Computed values

[DFT (r2SCAN)] NiAuAs4 (P2_1/c): number of 4p electrons per arsenic atom in filled states = 3.4, mean energy of the filled arsenic 4p states measured from the Fermi level = -3.86 eV
[DFT (r2SCAN)] Sc2TiPtN (P4/mmm): number of 2p electrons per nitrogen atom in filled states = 4.2, mean energy of the filled nitrogen 2p states measured from the Fermi level = -4.77 eV
[r2SCAN+rVV10] ordered Ba0.5Sr0.5ZnBi2 (I4mm): number of 6p electrons per bismuth atom in filled states = 4.1, mean energy of the filled bismuth 6p states measured from the Fermi level = -2.30 eV
[r2SCAN+rVV10] Rb6Zn4Sn5S17 (I-4m2): number of 4p electrons per rubidium atom in filled states = 6.0, occupied Rb 4p band center relative to the valence band maximum = -9.67 eV, number of 3d electrons per zinc atom in filled states = 10, occupied Zn 3d band center relative to the valence band maximum = -5.68 eV, number of 5s electrons per tin atom in filled states = 1.2, occupied Sn 5s band center relative to the valence band maximum = -8.04 eV
[DFT (r2SCAN)] La3Ni2As2N3 (I4/mmm): number of 5d electrons per lanthanum atom in filled states = 1.6, mean energy of the filled lanthanum 5d states measured from the Fermi level = -2.90 eV, number of 4f electrons per lanthanum atom in filled states = 0.2, mean energy of the filled lanthanum 4f states measured from the Fermi level = -2.30 eV, number of 3d electrons per nickel atom in filled states = 8.9, mean energy of the filled nickel 3d states measured from the Fermi level = -2.24 eV
[r2SCAN+rVV10] Tl2PbCeI8 (P2/m): number of 6s electrons per thallium atom in filled states = 1.9, occupied Tl 6s band center relative to the valence band maximum = -4.03 eV, number of 6p electrons per thallium atom in filled states = 1.0, number of 6s electrons per lead atom in filled states = 2.0, occupied Pb 6s band center relative to the valence band maximum = -7.21 eV, number of 6p electrons per lead atom in filled states = 1.6
[DFT (r2SCAN)] Cu3CoCr8Se16 (P-4m2): number of 3d electrons per copper atom in filled states = 9.7, mean energy of the filled copper 3d states measured from the Fermi level = -2.17 eV, number of 3d electrons per cobalt atom in filled states = 7.5, mean energy of the filled cobalt 3d states measured from the Fermi level = -2.62 eV, number of 3d electrons per chromium atom in filled states = 4.8, mean energy of the filled chromium 3d states measured from the Fermi level = -2.09 eV
[r2SCAN+rVV10] BaGa2GeSe6 (P1): number of 5p electrons per barium atom in filled states = 6.0, occupied Ba 5p band center relative to the valence band maximum = -12.87 eV, number of 4s electrons per gallium atom in filled states = 1.0, occupied Ga 4s band center relative to the valence band maximum = -7.00 eV, number of 4p electrons per gallium atom in filled states = 1.8, number of 4s electrons per germanium atom in filled states = 1.3
[DFT (r2SCAN)] CsGdO2 (P6_3/mmc): number of 2p electrons per oxygen atom in filled states = 5.0, occupied O 2p band center relative to the valence band maximum = -1.20 eV
[r2SCAN+rVV10] Ca3BiP (C2/m): number of 6s electrons per bismuth atom in filled states = 1.8, occupied Bi 6s band center relative to the valence band maximum = -10.25 eV, number of 6p electrons per bismuth atom in filled states = 4.9, occupied Bi 6p band center relative to the valence band maximum = -1.66 eV, number of 3p electrons per phosphorus atom in filled states = 4.9, occupied P 3p band center relative to the valence band maximum = -1.87 eV
[r2SCAN+rVV10] Rb2Sc2US6 (C2/m): number of 3p electrons per sulfur atom in filled states = 4.8, occupied S 3p band center relative to the valence band maximum = -2.85 eV
[DFT (r2SCAN)] Ag2Zn4Al3 (P3m1): number of 4d electrons per silver atom in filled states = 9.8, mean energy of the filled silver 4d states measured from the Fermi level = -5.59 eV, number of 3d electrons per zinc atom in filled states = 10, mean energy of the filled zinc 3d states measured from the Fermi level = -7.91 eV, number of 3p electrons per aluminum atom in filled states = 2.6, mean energy of the filled aluminum 3p states measured from the Fermi level = -4.49 eV
[r2SCAN+rVV10] Y8GaGe3Te4 (R-3m): number of 4s electrons per germanium atom in filled states = 1.4, mean energy of the filled germanium 4s states measured from the Fermi level = -7.82 eV, number of 4p electrons per germanium atom in filled states = 3.3, mean energy of the filled germanium 4p states measured from the Fermi level = -1.38 eV, number of 5s electrons per tellurium atom in filled states = 1.6, mean energy of the filled tellurium 5s states measured from the Fermi level = -11.80 eV
[DFT (r2SCAN)] Hf2Zn2Ga (C2/m): number of 4p electrons per gallium atom in filled states = 3.1, mean energy of the filled gallium 4p states measured from the Fermi level = -3.08 eV
[DFT (r2SCAN)] SrTeO4 (Pbcn): number of 5s electrons per tellurium atom in filled states = 0.7, occupied Te 5s band center relative to the valence band maximum = -9.20 eV, number of 5p electrons per tellurium atom in filled states = 1.3, occupied Te 5p band center relative to the valence band maximum = -5.02 eV, number of 2p electrons per oxygen atom in filled states = 5.1, occupied O 2p band center relative to the valence band maximum = -2.01 eV
[r2SCAN+U] NaTl3Cu4Te2O12 (C2/m): number of 5s electrons per tellurium atom in filled states = 0.7, occupied Te 5s band center relative to the valence band maximum = -9.68 eV, number of 5p electrons per tellurium atom in filled states = 1.3, occupied Te 5p band center relative to the valence band maximum = -5.60 eV, number of 2p electrons per oxygen atom in filled states = 5.0, occupied O 2p band center relative to the valence band maximum = -2.93 eV
[DFT (r2SCAN)] SrY2GeN4 (Cmcm): number of 2p electrons per nitrogen atom in filled states = 4.3, occupied N 2p band center relative to the valence band maximum = -1.88 eV
[DFT (r2SCAN)] Ti2Ta4Si3C3 (C2/c): number of 3d electrons per titanium atom in filled states = 2.9, mean energy of the filled titanium 3d states measured from the Fermi level = -2.96 eV, number of 5d electrons per tantalum atom in filled states = 4.0, mean energy of the filled tantalum 5d states measured from the Fermi level = -3.79 eV, number of 3p electrons per silicon atom in filled states = 2.8, mean energy of the filled silicon 3p states measured from the Fermi level = -3.74 eV
[r2SCAN+U] YVO3 (Imma): number of 4d electrons per yttrium atom in filled states = 1.2, occupied Y 4d band center relative to the valence band maximum = -4.77 eV, number of 3d electrons per vanadium atom in filled states = 3.1, occupied V 3d band center relative to the valence band maximum = -2.47 eV, number of 2p electrons per oxygen atom in filled states = 5.0, occupied O 2p band center relative to the valence band maximum = -4.32 eV
[DFT (r2SCAN)] Mg3ZrCu8 (P3m1): number of 4d electrons per zirconium atom in filled states = 3.5, mean energy of the filled zirconium 4d states measured from the Fermi level = -2.28 eV, number of 3d electrons per copper atom in filled states = 9.8, mean energy of the filled copper 3d states measured from the Fermi level = -3.22 eV
[DFT (r2SCAN)] NaYCu2Sb2 (P-3m1): number of 4d electrons per yttrium atom in filled states = 2.1, mean energy of the filled yttrium 4d states measured from the Fermi level = -2.92 eV, number of 3d electrons per copper atom in filled states = 9.8, mean energy of the filled copper 3d states measured from the Fermi level = -3.27 eV, number of 5s electrons per antimony atom in filled states = 1.6, mean energy of the filled antimony 5s states measured from the Fermi level = -9.89 eV
[DFT (r2SCAN)] CaPdAs2 (Cmcm): number of 4d electrons per palladium atom in filled states = 9.2, mean energy of the filled palladium 4d states measured from the Fermi level = -3.69 eV, number of 4s electrons per arsenic atom in filled states = 1.7, mean energy of the filled arsenic 4s states measured from the Fermi level = -11.54 eV, number of 4p electrons per arsenic atom in filled states = 3.8, mean energy of the filled arsenic 4p states measured from the Fermi level = -3.66 eV
[DFT (r2SCAN)] MnPtZnGa (I-4m2): number of 3d electrons per manganese atom in filled states = 5.7, mean energy of the filled manganese 3d states measured from the Fermi level = -3.20 eV, number of 5d electrons per platinum atom in filled states = 9.1, mean energy of the filled platinum 5d states measured from the Fermi level = -4.08 eV, number of 3d electrons per zinc atom in filled states = 10, mean energy of the filled zinc 3d states measured from the Fermi level = -7.90 eV
[DFT (r2SCAN)] La2NiIn8 (P4/mmm): number of 5s electrons per indium atom in filled states = 1.1, mean energy of the filled indium 5s states measured from the Fermi level = -5.39 eV, number of 5p electrons per indium atom in filled states = 1.9, mean energy of the filled indium 5p states measured from the Fermi level = -2.85 eV
[DFT (r2SCAN)] SrSbF5 (Pbcm): number of 5s electrons per antimony atom in filled states = 1.6, occupied Sb 5s band center relative to the valence band maximum = -4.99 eV, number of 5p electrons per antimony atom in filled states = 1.2, occupied Sb 5p band center relative to the valence band maximum = -3.66 eV, number of 2p electrons per fluorine atom in filled states = 5.7, occupied F 2p band center relative to the valence band maximum = -3.24 eV
[DFT (r2SCAN)] YbBO2(OH) (P2_1/c): number of 2p electrons per boron atom in filled states = 1.0, mean energy of the filled boron 2p states measured from the Fermi level = -9.30 eV, number of 2p electrons per oxygen atom in filled states = 4.5, mean energy of the filled oxygen 2p states measured from the Fermi level = -7.76 eV
[DFT (r2SCAN)] AgGa2Al9 (P4/mmm): number of 3p electrons per aluminum atom in filled states = 2.0, mean energy of the filled aluminum 3p states measured from the Fermi level = -4.41 eV
[DFT (r2SCAN)] SrPd4In8 (I4/mmm): number of 4d electrons per palladium atom in filled states = 9.4, mean energy of the filled palladium 4d states measured from the Fermi level = -3.21 eV, number of 5s electrons per indium atom in filled states = 1.1, mean energy of the filled indium 5s states measured from the Fermi level = -5.92 eV, number of 5p electrons per indium atom in filled states = 2.1, mean energy of the filled indium 5p states measured from the Fermi level = -3.48 eV
[DFT (r2SCAN)] RhGaGe (Ima2): number of 4s electrons per germanium atom in filled states = 1.4, mean energy of the filled germanium 4s states measured from the Fermi level = -8.37 eV, number of 4p electrons per germanium atom in filled states = 2.5, mean energy of the filled germanium 4p states measured from the Fermi level = -3.82 eV
[DFT (r2SCAN)] LaPd8In2 (C2/m): number of 5s electrons per indium atom in filled states = 1.1, mean energy of the filled indium 5s states measured from the Fermi level = -6.38 eV, number of 5p electrons per indium atom in filled states = 2.0, mean energy of the filled indium 5p states measured from the Fermi level = -3.61 eV
[r2SCAN+rVV10] Ca6Sb2AsP (P21/c): number of 4p electrons per arsenic atom in filled states = 5.0, occupied As 4p band center relative to the valence band maximum = -1.27 eV, number of 3p electrons per phosphorus atom in filled states = 5.0, occupied P 3p band center relative to the valence band maximum = -1.42 eV
[r2SCAN+rVV10] Ba6PN2I3 (C2/m): number of 5p electrons per iodine atom in filled states = 5.7, occupied I 5p band center relative to the valence band maximum = -3.38 eV